formula; space group; functional; result
Zr₂Ir₂CoNiAl₂; #115; WC; "conventional cell volume (Z = 1) 119.2 Å³; volume per atom 14.90 Å³"
Nb₂MoWS₆Se₂; #1; r²SCAN+D3(BJ); "conventional cell volume 229.9 Å³; number of atoms in the cell 12; volume per atom 19.16 Å³"
TaNiSi₂; #123; MACE-MPA-0 (machine-learned potential); "conventional cell volume (Z = 1) 53.56 Å³; volume per atom 13.39 Å³"
TaZn; #67; DFT-r2SCAN; conventional cell volume (8 atoms) 128.6 Å³
InGa2Sb2As; Cm; DFT-PBEsol; conventional cell volume (Z = 2) 340.4 Å³
IrPtSi; #216; revTPSS; "conventional cell volume 177.4 Å³; number of atoms in the cell 12; volume per atom 14.79 Å³"
Cu3AlAs2; P3m1; r²SCAN+rVV10; "conventional cell volume 401.5 Å³; number of atoms in the cell 24"
Ga4PAs2Sb; Cm; DFT-PBE; "conventional cell volume 395.4 Å³; number of formula units Z 2"
LiGaTe₂; #156; r²SCAN+rVV10; "conventional cell volume 200.1 Å³; number of formula units Z 2"
SrZrAs₂O₈; #12; MACE-MPA-0 (machine-learned potential); conventional cell volume (Z = 2) 381.1 Å³
HfNi2CdSb2; R3m; DFT-PBEsol; "conventional cell volume (hexagonal axes) 338.6 Å³; number of formula units Z 3"
Th3Pd2Ge4; C2/m; DFT-r2SCAN; "conventional cell volume (Z = 2) 396.0 Å³; volume per atom 22.00 Å³"